Computed values

Sc3AgN (space group Imma, no. 74) by r²SCAN → volume 17.1 Å³ per atom
InAsS3 (space group Pnma, no. 62), selenium-on-arsenic substitution by r2SCAN+rVV10 with HSE06 band edges → unpaired electrons (charge +1) 0.00, unpaired electrons (charge 0) 1, unpaired electrons (charge -1) 0.00